compound  symmetry  functional  remark  result
In3AlN2As2  Cm  DFT (PBEsol)  -  conventional cell volume 312.1 Å³; number of formula units Z 2
CaLa4HgSe8  I-4  PET-OMat-S (machine-learned potential)  -  volume of the conventional unit cell 751.7 Å³; number of formula units Z 2; volume per atom 26.85 Å³
RuN2  Pnnm  optPBE-vdW  -  unit-cell volume (6 atoms) 55.30 Å³
GeBi2Te4  R-3m  rev-vdW-DF2  -  cell volume V (hexagonal axes) 683.2 Å³; number of formula units Z 3
YScVAsO8  I-4m2  revTPSS  -  cell volume V (24 atoms) 304.8 Å³
PuIn3  P4/mmm  DFT (PBEsol)  not the ground state  unit cell volume (Z = 1) 95.98 Å³; volume per atom 23.99 Å³
MgHg2Te3  Cmc2_1  CAM-B3LYP  -  conventional cell volume (24 atoms) 838.2 Å³
Al2Tl2SSe3  P3m1  DFT (LDA)  -  volume of the conventional unit cell 174.5 Å³; number of formula units Z 1; volume per atom 21.81 Å³
potassium phosphide  P6_3/mmc  PET-OMat-S (machine-learned potential)  -  unit cell volume (8 atoms) 290.1 Å³
C6H4Br2O2Se  Pc  r2SCAN+D3(BJ)  -  volume of the conventional unit cell (Z = 2) 414.1 Å³
La2PTe  P4/mmm  DFT (LDA)  -  cell volume V (Z = 1) 116.5 Å³
orthorhombic dicobalt silicide  -  DFT (r2SCAN)  -  cell volume V 125.3 Å³; number of formula units Z 4